formula	space group	system	functional	polycrystalline longitudinal elastic wave velocity v_l [km s⁻¹]	isotropic aggregate V_S [km s⁻¹]	elastic Debye temperature θ_D [K]	lab value
Ca2Co3Au	R-3m	-	r2SCAN+rVV10	4.364	2.389	309.2	-
Ta3Ni	Pm-3n	lattice fixed to that of Ta3Ru	PET-OMat-S (machine-learned potential)	4.125	2.148	277.1	-
Mn3Si	Pm-3n	-	PET-OMat-S (machine-learned potential)	7.040	4.090	607.8	-
WFePt2	P4/mmm	-	DFT-PBEsol	4.985	2.776	379.4	-
WAgNi4	F-43m	-	EAM (force field)	4.817	2.475	352.2	-
Ba4Zn2AsP3	Cm	-	DFT-PBEsol	3.818	2.071	226.5	-
Hf4B3C	Pm-3m	-	PET-OMAD-S (machine-learned potential)	5.370	3.099	431.4	-
Mo3As	Pm-3n	-	SevenNet-0 (machine-learned potential)	5.497	2.398	325.2	-
BeCd3Se2Te2	Fmm2	-	SG4	3.637	1.806	199.7	-
CoPtAgCu	Pmm2	-	DFT-HSE06	3.946	1.733	238.2	-
La3Y2LuSb3Bi3	Cm	-	DFT-PBEsol	3.613	2.022	211.9	-
CaMgAgGa	F-43m	-	PET-OMAD-S (machine-learned potential)	3.864	1.958	238.1	-
Ca6SeTeS4	C2	-	DFT-PBEsol	5.614	3.337	379.9	-
Y6In2N	Fm-3m	-	MACE-MPA-0 (machine-learned potential)	4.381	2.501	280.4	-
Sc3Zn	Pm-3m	-	MACE-MPA-0 (machine-learned potential)	5.021	2.821	336.8	-
SnSi5C6	Pmm2	-	DFT-r2SCAN	10.39	6.546	960.2	-
MgO	Fm-3m	-	PET-OMat-S (machine-learned potential)	9.420	5.795	894.4	longitudinal speed of sound 9.68 km/s (periclase), transverse speed of sound 6.01 km/s (periclase, 298 K, isotropic average from elastic moduli), Debye temperature 946 K (periclase, single crystal)
TiCo5	Cmmm	-	DFT-PBEsol	6.460	3.482	521.4	-
PbHg3S4	P-43m	-	MACE-MPA-0 (machine-learned potential)	2.541	0.669	73.74	-
TiW3	Fm-3m	-	PET-OMAD-S (machine-learned potential)	4.573	2.098	282.1	-
ordered Mg0.5Cd0.5GeP1.5As0.5	P1	-	HISS	5.575	3.092	363.1	-
TiMnRhSn	F-43m	-	optB88-vdW	5.790	3.102	418.7	-
VCrMnGe	F-43m	-	MACE-MPA-0 (machine-learned potential)	5.881	3.040	438.6	-
Ni3Cu	Pmmn	-	DFT-r2SCAN	5.782	2.925	442.5	-